## Sr4SnS5 in I4
r²SCAN+rVV10 results
in-plane (ab) hole effective mass: 12 m0
hole eff. mass (c direction): 0.23 m0

## tetragonal Ca2CuFeO3Se in P4/nmm, No. 129
r2SCAN meta-GGA results
in-plane (ab) hole effective mass: 0.72 m0